| Crystal | Space group | Method | Resistivity–mean free path product along the worst axis [×10⁻¹⁶ Ω m²] |
|---|---|---|---|
| Ca2Ir3AuGa4 | No. 115 | DFT-r2SCAN | 23.6 |